| Crystal | Functional | Remark | Cahill-Pohl minimum thermal conductivity at 300 K [W/(m K)] | Cahill-Pohl minimum thermal conductivity at high temperature [W/(m K)] | Longitudinal speed of sound [km/s] | Transverse speed of sound [km/s] |
|---|---|---|---|---|---|---|
| amorphous La51Nb49 oxide | r2SCAN+rVV10 | a learned potential made the glass | 0.77 | 0.84 | 4.58 | 2.25 |
| TaBaTiGeOx glass (Ta:Ba:Ti:Ge = 40:31:17:12) | r2SCAN+rVV10 | a learned potential made the glass | 0.67 | 0.71 | 3.84 | 1.99 |
| amorphous Sb25Si20Ge13Se42 | r2SCAN+rVV10 | a learned potential made the glass; its conductivities tend to be high | 0.30 | 0.31 | 2.54 | 1.40 |
| Si-B-O-N glass (cation ratio Si:B = 58:42, N/(N+O) = 0.36) | r2SCAN+rVV10 | a learned potential made the glass | 1.2 | 1.5 | 6.76 | 3.92 |
| Si-Ca-O-N glass (cation ratio Si:Ca = 64:36, N/(N+O) = 0.29) | r2SCAN+rVV10 | a learned potential made the glass | 1.1 | 1.3 | 6.48 | 3.56 |
| In–As–Se glass (12 at.% In, 28 at.% As and 60 at.% Se) | r2SCAN+rVV10 | a learned potential made the glass; its conductivities tend to be high | 0.29 | 0.29 | 2.40 | 1.26 |
| B:H glass (32 at.% H, ρ = 1.469 g/cm³) | r2SCAN+rVV10 | a learned potential made the glass | 1.6 | 2.3 | 7.74 | 4.82 |
| amorphous Zr54Ta27Ti19 oxide | r2SCAN+rVV10 | a learned potential made the glass | 0.97 | 1.1 | 5.22 | 2.70 |
| amorphous Ge43Se57 | r2SCAN+rVV10 | a learned potential made the glass; its conductivities tend to be high | 0.33 | 0.34 | 2.61 | 1.45 |
| amorphous Sb26Ge18Se56 | r2SCAN+rVV10 | a learned potential made the glass; its conductivities tend to be high | 0.28 | 0.28 | 2.34 | 1.27 |
| amorphous Sn76Ga24 oxide | r2SCAN+rVV10 | a learned potential made the glass | 1.0 | 1.1 | 5.40 | 2.83 |
| HfAlOx glass (Hf:Al = 62:38) | r2SCAN+rVV10 | a learned potential made the glass | 1.0 | 1.2 | 5.24 | 2.75 |
| amorphous C38Si38H24 at 2.109 g/cm³ | r2SCAN+rVV10 | a learned potential made the glass | 1.5 | 2.0 | 8.42 | 5.42 |
| amorphous Si at 2.285 g/cm³ | r2SCAN+rVV10 | a learned potential made the glass | 1.0 | 1.3 | 7.89 | 4.58 |
| HfBaOx glass (Hf:Ba = 52:48) | r2SCAN+rVV10 | a learned potential made the glass | 0.59 | 0.62 | 3.66 | 1.91 |